Simulation summary

When O6 Pb2 Sn1 Ti1 in P4mm is calculated with GGA-PBEsol, the conventional cell volume is 130.3 Å³ and the number of atoms in the cell is 10. When Hf1 O6 Pb2 Ti1 in P4/mmm is calculated with GGA-PBEsol, the cell volume is 130.5 Å³ and the number of formula units Z is 1. We ran r²SCAN on Ga1 In1 P1 Sb1 in R3m and found that its volume of the conventional unit cell (hexagonal axes) is 1317 Å³ and its number of formula units Z is 12. We ran r2SCAN+rVV10 on Ag1 Zr2 in I4/mmm and found that its unit cell volume is 126.3 Å³, its number of atoms in the cell is 6 and its volume per atom is 21.05 Å³. We ran r²SCAN on ScGe3 in Cmmm and found that its cell volume is 295.8 Å³ and its number of formula units Z is 4. We ran PET-MAD-S 1.6 (machine-learned potential) on K3 Rb1 Se4 Zn2 in Cm and found that its volume of the unit cell is 602.5 Å³ and its number of formula units Z is 2. When 1T-HfSe2 in P-3m1 is calculated with r2SCAN+rVV10, the cell volume V is 75.66 Å³, the number of atoms in the cell is 3 and the volume per atom is 25.22 Å³. We ran HSE06+D3 on Co2VGa in Fm-3m and found that its volume of the unit cell is 182.2 Å³ and its number of atoms in the cell is 16. We ran r2SCAN+U on PbFe2O(BO3)2 in R32 and found that its unit cell volume (hexagonal axes, Z = 3) is 553.3 Å³ and its volume per atom is 15.37 Å³. When Ag1 Au2 in Immm is calculated with GGA-PBEsol, the cell volume (6 atoms) is 101.0 Å³. When Co2 Sc2 Si1 in C2/c is calculated with r²SCAN, the unit cell volume (Z = 4) is 303.6 Å³ and the volume per atom is 15.18 Å³. We ran r2SCAN+rVV10 on ScHfSn in P4/nmm and found that its unit cell volume (Z = 2) is 138.7 Å³. When Br8 Co1 Na3 Tl3 in R-3m is calculated with r2SCAN+U+rVV10, the unit cell volume (hexagonal axes) is 1404 Å³, the number of formula units Z is 3 and the volume per atom is 31.20 Å³. We ran r2SCAN+rVV10 on RaAl2(CO3)2(OH)4·3H2O in P-1 and found that its unit cell volume (Z = 2) is 502.3 Å³. We ran r²SCAN on O6 Sr2 Ti1 Zr1 in P4mm and found that its unit cell volume is 132.5 Å³ and its number of formula units Z is 1. When Ta2NbP3 in P-6 is calculated with GGA-PBEsol, the volume of the conventional unit cell is 105.3 Å³ and the number of formula units Z is 1.